Computed values

formula & symmetry & case & method & thermopower at 300 K for electron doping of 10²⁰ cm⁻³ within the constant scattering time approximation [uV/K] & Seebeck coefficient at 300 K and a hole concentration of 10²⁰ cm⁻³ in the constant relaxation time approximation [uV/K] \\
\hline
Cs$_{2}$CuSb & Cmcm, no. 63 & temperature: 300, doping: 20 & a constant relaxation time in r2SCAN with spin-orbit coupling & -206 & 264 \\